Computed values

NiCo5Ru2 (I4/mmm) | PBEsol+DMFT | electronic heat capacity coefficient γ: 68.664 mJ/(mol K²)
Ce2CsSe5 (Cmcm) | r2SCAN+rVV10 | energy above hull: 11 meV/atom | cohesive energy: 4.63 eV/atom | states at Fermi level: 1.01 per eV per atom | unenhanced Sommerfeld coefficient: 19.12 mJ/(mol K²) | density: 5.25 g/cm³
IrRuLa4 (Cmmm) | PBEsol+DMFT | electronic heat capacity coefficient γ: 8.970 mJ/(mol K²)
Zr3Ti4As4 (Immm) | DFT-r2SCAN | energy above hull: 96 meV/atom | cohesive energy: 5.31 eV/atom | states at Fermi level: 0.54 per eV per atom | unenhanced Sommerfeld coefficient: 14.0 mJ/(mol K²) | density: 6.48 g/cm³
Mn2CaAs2 (P-3m1) | r2SCAN, quasi-harmonic to first order, at constant pressure, with the electrons' part, if any | heat capacity at constant pressure at 300 K by r2SCAN: 119.5 J/(mol K)
CrNiPd2 (P4/mmm) | DFT-r2SCAN | energy above hull: 57 meV/atom | cohesive energy: 4.15 eV/atom | states at Fermi level: 0.99 per eV per atom | unenhanced Sommerfeld coefficient: 9.28 mJ/(mol K²) | density: 9.82 g/cm³
K2SO4 (Pnma) | DFT-r2SCAN | vibrational entropy (50 K): 19.6 J/(mol K) | vibrational entropy (100 K): 62.3 J/(mol K) | vibrational entropy (200 K): 127.4 J/(mol K) | vibrational entropy (298 K): 173.6 J/(mol K) | vibrational entropy (600 K): 272.3 J/(mol K) | vibrational entropy (1000 K): 354.9 J/(mol K) [measured: standard entropy = 175.56 J/(mol K) (298.15 K)]
ThP2S6 (P42/m) | r2SCAN+rVV10 | isochoric heat capacity (50 K): 52.2 J/(mol K) | isochoric heat capacity (100 K): 105.3 J/(mol K) | isochoric heat capacity (200 K): 163.8 J/(mol K) | isochoric heat capacity (298 K): 189.9 J/(mol K) | isochoric heat capacity (600 K): 214.2 J/(mol K) | isochoric heat capacity (1000 K): 220.5 J/(mol K)